DFT results

1. Zn3WN4 (space group Pmn2_1): r2SCAN smallest principal value of the conduction-band effective mass tensor 0.94 m_e, largest principal value of the conduction-band effective mass tensor 1.45 m_e, vertical energy gap from the conduction band edge to the next band up 0.30 eV, smallest splitting between the lowest and next conduction bands near the conduction band minimum 0.00 eV, absolute CBM offset between spin channels 0.00 eV, effective hole mass m_h* along the direction of smallest mass 1.29 m_e